| Formula | Space group | System | Functional | Result |
|---|---|---|---|---|
| YO(OH) | Pca2₁ | - | PBE | calculated density 4.62 g/cm^3; signed distance to the hull of all other phases (positive above) 21 meV atom⁻¹; cohesion energy 5.80 eV/atom |
| CuZr₆N₃ | P3̄1m | - | rev-vdW-DF2 | calculated E_gap 0.00 eV |
| BaSrHf2O6 | Imm2 | - | HSE06 | calculated Eg^dir 5.56 eV; calculated density 7.96 g/cm^3; signed distance to the hull of all other phases (positive above) 13 meV atom⁻¹ |
| NbOBrF | Imm2 | - | r²SCAN+rVV10 | calculated E_gap 0.98 eV |
| SrCa₂Sb₂ | P3̄m1 | - | r²SCAN+rVV10 | formation enthalpy -1.24 eV/atom |
| Li₂TeCl₆ | P3̄1m | - | r2SCAN | formation enthalpy -1.27 eV/atom |
| HSF | I4̄ | - | r²SCAN+D4 | calculated density 1.97 g/cm^3 |
| GdCuAl₃ | I4mm | (100) facet, 8.3 Å slab | PBEsol | surface energy per unit area 1.52 J m⁻² |